DFT results

Calculations on triclinic C20H28S4 (P-1) with r²SCAN+rVV10 yield an electron density-of-states effective mass of 2.1 m0, an effective density of states in the conduction band at room temperature of 7.5e+19 cm^-3, an energy separation to the next conduction band of 0.99 eV, a hole effective mass of 1.8 m0, a density of states effective mass of holes of 3.4 m0 and a valence-band effective DOS at room temperature of 1.5e+20 cm^-3. Calculations on monoclinic copper germanate (C2/m) with r²SCAN+rVV10 yield a largest phonon frequency in the Brillouin zone of 860 cm⁻¹, a frequency of the uppermost LO branch as q → 0 of 851 cm⁻¹, a mean phonon frequency of 393 cm⁻¹, a Debye temperature from the mean lattice vibrational frequency of 753 K, a largest frequency gap in the phonon band structure of 34 cm⁻¹ and a phonon zero-point energy E_ZP of 73.0 meV atom⁻¹. With DFT (r2SCAN), we obtain for orthorhombic barium triselenide (Aea2) (remark: doubtful) a static dielectric constant κ of 10. With r²SCAN+rVV10, we obtain for trigonal Mn2PS6 (P-31m) an EFG V_zz (Mn) of 1.01 ×10²¹ V/m², an EFG asymmetry (Mn) of 0.00, an abs(C_Q) for Mn of 8.07 MHz, a highest NQR transition frequency for Mn of 2.42 MHz, an EFG V_zz (P) of 0.105 ×10²¹ V/m² and an EFG asymmetry (P) of 0.00.